| Compound | Symmetry | System | Theory | Remark | Result |
|---|---|---|---|---|---|
| FrCs2ScF6 | I4/m, no. 87 | - | DFT (PBEsol) | - | volume 22.0 Å³/atom |
| Li2TaNbO6 | R3 | - | r2SCAN meta-GGA | - | spontaneous polarisation 72.3 μC/cm²; switching barrier upper bound 20.7 meV/atom; polar well depth upper bound 20.7 meV/atom; ideal switching field upper bound 10.0 MV/cm; non-polar reference's energy above the crystal 20.7 meV/atom |
| TaNi | Cmcm, no. 63 | - | HSE12s | - | theoretical band gap 0.00 eV |
| amorphous P15Ge5Te45Se35 | - | - | r²SCAN+rVV10 | a learned potential made the glass; its conductivities tend to be high | Cahill-Pohl minimum thermal conductivity at 300 K 0.25 W/(m K); Cahill-Pohl minimum thermal conductivity at high temperature 0.25 W/(m K); longitudinal speed of sound 2.23 km/s; transverse speed of sound 1.19 km/s |
| Tm4Si2O7S3 | I4_1/amd, no. 141 | - | HSE06 hybrid DFT | 4f levels left out | theoretical band gap 3.65 eV |
| SrAgP | P6_3/mmc, no. 194 | for T = 600 K | r2SCAN meta-GGA | - | frequency below which heat is carried (50%) 66 cm-1; frequency below which heat is carried (90%) 135 cm-1 |
| IrSnP | P21/c | - | r2SCAN meta-GGA | - | plasma frequency 3.10 eV; rms Fermi velocity 4.92 ×10⁵ m/s; resistivity times mean free path 28.1 ×10⁻¹⁶ Ω m²; lowest plasma frequency 2.43 eV; highest plasma frequency 3.66 eV; resistivity times mean free path along best axis 20.1 ×10⁻¹⁶ Ω m² |
| Be17Zr2 | R-3m | Ti substituting for Zr, 1 in 4 | HSE06 hybrid DFT | - | density of states within about 0.4 eV of the Fermi level 0.142 states/eV per atom |